Simulation summary

Formula; Method; Remark; Isotropically averaged linear thermal expansion coefficient (TEC) at 300 K [10⁻⁶/K]; Average Grüneisen parameter at 300 K; experiment
anatase HfO2; DFT-PBEsol; doubtful; 1.409; 0.355; HfO2 (phase not stated): linear thermal expansion coefficient = 6.5 10⁻⁶/K